| Formula | Space group | Functional | Conventional cell volume [Å³] | Number of atoms in the cell |
|---|---|---|---|---|
| PbDyAgCl6 | P-31c | r²SCAN+rVV10 | 502.2 | 18 |